Computed values

formula  symmetry  case  theory  remark  result  observed
Y2TiMoCSi2  P1  -  DFT (PBEsol)  -  volume 17 Å³/atom  -
GaAl2P3  Cc  electrons  r2SCAN + spin-orbit coupling  -  highest power factor over relaxation time (300 K) 9.5 ×10¹⁰ W/(m K² s); highest power factor over relaxation time (600 K) 28 ×10¹⁰ W/(m K² s); highest power factor over relaxation time (900 K) 52 ×10¹⁰ W/(m K² s)  -
Mg5AgZn4  P4/mmm  -  DFT (r2SCAN)  -  interband ε2 (3 eV) 5.3; interband ε2 (5 eV) 1.4  -
Sr3Pd3Zn8  Immm  -  DFT (r2SCAN)  -  absorption of a small sphere in water (400 to 700 nm) 24 μm²/μm³; absorption of a small sphere in water (700 to 1350 nm) 4.6 μm²/μm³  -
KNO3  R3m  -  DFT (r2SCAN)  -  calculated least direct gap 3.62 eV  -
Li7Sn  P-1  in the unit cell of Li7Al  DFT (r2SCAN)  -  mean distance to the nearest neighbour 2.847 Å; mean distance from the Sn site to its 12 nearest neighbours 2.928 Å  -
A15 V3Pd  Pm-3n  Ti atom occupying a vanadium lattice site (Ti_V), 1 of 24 replaced  DFT (r2SCAN)  -  substitution energy -0.4 eV  -
Ni5SbP  P4/mmm  -  DFT (r2SCAN)  -  net moment 0.0 μB/atom  -
Ba3Au4Zn2In2  P-3m1  -  DFT (r2SCAN)  -  mean Bader charge (Ba) 1.30 e; mean Bader charge (Au) -1.16 e; mean Bader charge (Zn) -0.06 e; mean Bader charge (In) 0.44 e  -
Ba3GaSn3  C2/m  -  DFT (r2SCAN)  -  shear modulus 18.1 GPa; Young's modulus 45.2 GPa; Poisson ratio 0.25; density 5.57 g/cm³; hydrostatic bulk modulus 30.0 GPa; universal anisotropy index 0.40  -
a-Ta2O5  -  Cd atom occupying a Ta site (CdTa)  hybrid DFT (HSE06)  this method missed its lab check; a learned potential made the glass; only 2 of 6 sites gave a value  standard deviation over sites of the vertical level above valence band (charge -3 to -2) 0.17 eV  -
α-HfMo2O8  -  vacancy on the O sublattice (VO), 12i site at (0.16, 0.5, 0.13)  hybrid DFT (HSE06)  further charges may be stable  transition level above valence band (+2/+1) 3.71 eV; transition level below conduction band (+2/+1) 0.95 eV  -
LaSn2  Cmmm  (001) surface, ending in 3 Sn over La2Sn  DFT (r2SCAN)  -  work function 4.7 eV  -
Y5SnSe4  I4/m  -  r2SCAN+rVV10  -  mean Bader charge (Y) 1.70 e; mean Bader charge (Sn) -2.05 e; mean Bader charge (Se) -1.61 e  -
fluorite-type PbO2  -  -  DFT (r2SCAN)  -  lattice constant a 5.330 Å; density 10.49 g/cm³; mean distance to the nearest neighbour 2.308 Å; shortest distance from O to its first shell of neighbours 2.308 Å; longest distance from O to its first shell of neighbours 2.308 Å  a = 5.349 Å (fluorite); PbO2 (β, P42/mnm): density = 9.375 g/cm³ (single crystal)
Ba4Pt3Au  Pmm2  -  DFT (r2SCAN)  -  shear modulus 17.2 GPa; Young's modulus 45.6 GPa; Poisson ratio 0.33; density 9.05 g/cm³; hydrostatic bulk modulus 43.9 GPa; universal anisotropy index 0.21  -
W2SO5  P4mm  -  DFT (LDA)  doubtful: it includes the strain energy of another functional's geometry  energy of formation -2.0 eV/atom  -
FrAgPaS3  Cmcm  -  r2SCAN+rVV10  -  largest spin moment within a sphere 0.95 μB  -
Y3Ru  Pnma  (001) surface, ending in 2 Y over Y  DFT (r2SCAN)  -  surface energy 1.3 J/m2  -
CoSi2(001)/Si0.5Ge0.5(001) interface with As substituted for Ge or Si  -  areal density 1.62 × 10¹⁴ cm⁻²  hybrid DFT (HSE06)  a nearly equal site gives another shift; the contact is strongly strained; an idealized interface; the same calculation in r2SCAN failed its lab check  segregation energy (from the interior of Si0.5Ge0.5) -0.85 eV; segregation energy (from the interior of CoSi2) -0.54 eV; partition energy (inside CoSi2 less inside Si0.5Ge0.5) -0.31 eV  -
NiVO4 (001) surface  C2/c  slab: large  the study of adsorption in HSE06 (starting from r2SCAN's structures)  -  adsorption energy of OH by HSE06 1.209 eV  -
C8H8Br2O  P21  -  r2SCAN+rVV10  -  energy above hull 166 meV/atom; cohesive energy 4.68 eV/atom; density 2.19 g/cm³  -
Rb3LiZn2F8  P-3m1  -  r2SCAN shifted to the HSE06 gap  -  onset of direct absorption at 1 per μm 7.27 eV; calculated onset above band gap 0.03 eV; onset of direct absorption at 10 per μm 8.47 eV; direct absorption at 589 nm 0.00 per μm; efficiency of an ideal solar cell 0.5 μm thick by direct absorption 0.0 %  -
BaAl2O(BO3)2  R32  F atom occupying an O lattice site (FO), 3b site (0, 0, 0.5), under growth conditions most favorable to the defect  r2SCAN with HSE06 band edges  -  formation energy with Fermi level in mid gap 0.27 eV  -
alpha-cristobalite GeO2  -  -  HSE06+BSE  -  binding energy of the lowest direct exciton 1.076 eV; refractive index at 589 nm with excitons 1.697  GeO2 (amorphous): refractive index = 1.603 (at 656 nm)
RbPaBi2  R-3m  -  r2SCAN+rVV10  -  calculated band gap 0.9 eV  -
C14H17N3O4  P-1  -  r2SCAN+rVV10  -  distance to the next valence band 0.01 eV  -
MgMnBr6  P-31m  -  r2SCAN+U+rVV10  -  hole mass (in the ab plane) 1.6 m_e; hole mass (along c) 2.6 m_e  -
CsSbO3  R-3  -  r2SCAN shifted to the HSE06 gap  -  refractive index at 589 nm (across c) 1.76; refractive index at 589 nm (along c) 1.75  -
SrAg2Al2  Cmme  Cd atom occupying an Al lattice site (CdAl) (4-fold site), 1 of 12 replaced  DFT (r2SCAN)  -  density of states within about 0.4 eV of the Fermi level 0.469 states/eV per atom  -
SrIrO3  R-3  -  DFT (r2SCAN)  -  volume 14 Å³/atom  -
SiSF2  Pnna  -  r2SCAN+rVV10  -  volume 18 Å³/atom  -